Computed values

Task: estimate the r²SCAN result for the terbium cobalt silicide Tb2Co3Si5 (space group Ibam, No. 72).
Answer: Curie temperature (Tc) without the contribution of 4f moments 116 K, mean-field ordering temperature excluding 4f moments 221 K, paramagnetic Curie temperature θ_p with 4f moments omitted 221 K and magnon bandwidth 324 meV